Simulation summary

| Formula | Symmetry | Case | Theory | Remark | Result |
|---|---|---|---|---|---|
| ZnCdO2 | Pna21 | missing O atom, site 4a at 0.06 0.61 0.36 | r2SCAN with HSE06 band edges | further charges may be stable | zero phonon line (hole capture at charge 0) 1.14 eV; relaxation energy (hole capture at charge 0) 0.51 eV; mean phonon energy (hole capture at charge 0) 26 meV; lower bound on the Huang Rhys factor (hole capture at charge 0) 19.3; classical barrier to nonradiative capture (hole capture at charge 0) 0.20 eV; emission peak if radiative (hole capture at charge 0) 0.64 eV |
| BaGeOF4 | Pbcm | O vacancy | r2SCAN with HSE06 band edges | further charges may be stable | zero phonon line (hole capture at charge +1) 3.16 eV; relaxation energy (hole capture at charge +1) 2.50 eV; mean phonon energy (hole capture at charge +1) 39 meV; lower bound on the Huang Rhys factor (hole capture at charge +1) 63.4; classical barrier to nonradiative capture (hole capture at charge +1) 0.04 eV |
| TiGeO4 | P21/c | interstitial H | r2SCAN with HSE06 band edges | further charges may be stable | zero phonon line (hole capture at charge 0) 3.03 eV; relaxation energy (hole capture at charge 0) 0.65 eV; mean phonon energy (hole capture at charge 0) 87 meV; lower bound on the Huang Rhys factor (hole capture at charge 0) 7.5; classical barrier to nonradiative capture (hole capture at charge 0) 2.19 eV; emission peak if radiative (hole capture at charge 0) 2.38 eV |
| CaFe2O4-type strontium scandate | - | native O interstitial | r2SCAN with HSE06 band edges | further charges may be stable | zero phonon line (hole capture at charge -2) 2.74 eV; relaxation energy (hole capture at charge -2) 1.44 eV; mean phonon energy (hole capture at charge -2) 47 meV; lower bound on the Huang Rhys factor (hole capture at charge -2) 30.4; classical barrier to nonradiative capture (hole capture at charge -2) 0.29 eV; emission peak if radiative (hole capture at charge -2) 1.30 eV |